Simulation summary

Mg<sub>4</sub>SSe<sub>3</sub> (space group #8) / PET-MAD-S 1.6 (machine-learned potential) / unit cell volume (16 atoms) 406.8 Å³ / volume per atom 25.43 Å³
Au<sub>2</sub>In<sub>3</sub>Ga (space group #115) / DFT (r2SCAN) / unit-cell volume (6 atoms) 135.4 Å³
Li2YScO4 (space group Pmc21) / DFT (r2SCAN) / volume of the conventional unit cell 180.6 Å³ / number of atoms in the cell 16 / volume per atom 11.29 Å³
Dy<sub>2</sub>NiSb<sub>4</sub> (space group #115) / r2SCAN+rVV10 / conventional cell volume 170.6 Å³ / number of formula units Z 1
CaIn2SnO6 (space group R3) / PET-OMat-S (machine-learned potential) / cell volume V (hexagonal axes, Z = 3) 406.2 Å³
InGa2AlP2N2 (space group Pmm2) / PET-OMAD-S (machine-learned potential) / unit cell volume 130.1 Å³ / number of atoms in the cell 8
Cd<sub>3</sub>Hg<sub>2</sub>S<sub>5</sub> (space group #160) / DFT (r2SCAN) / volume of the conventional unit cell (hexagonal axes) 769.3 Å³ / number of atoms in the cell 30 / volume per atom 25.64 Å³
monoclinic fergusonite LuNbO<sub>4</sub> / hybrid DFT (HSE06) / unit cell volume (Z = 4) 285.1 Å³
Li<sub>4</sub>CaTe<sub>3</sub> (space group #166) / DFT-PBE / volume of the unit cell (hexagonal axes) 610.1 Å³ / number of atoms in the cell 24
Ta4Tc (space group I4/m) / DFT (r2SCAN) / volume of the unit cell 171.8 Å³ / number of atoms in the cell 10
Li<sub>2</sub>HPS<sub>4</sub> (space group #1) / DFT-PBEsol / unit-cell volume 144.6 Å³ / number of atoms in the cell 8
IrSi<sub>5</sub>P<sub>3</sub> (space group #1) / DFT (r2SCAN) / unit cell volume (9 atoms) 154.3 Å³
Ta<sub>4</sub>NiCo (space group #97) / DFT (r2SCAN) / cell volume V (12 atoms) 184.4 Å³
purple plague (AuAl<sub>2</sub>) / SevenNet-0 (machine-learned potential) / cell volume (12 atoms) 223.0 Å³
SrPbSe<sub>2</sub> (space group #166) / PET-OMat-S (machine-learned potential) / unit cell volume (hexagonal axes) 370.4 Å³ / number of formula units Z 3
BaCu2V2O8 (space group I-42d) / r2SCAN+U / unit cell volume (104 atoms) 1334 Å³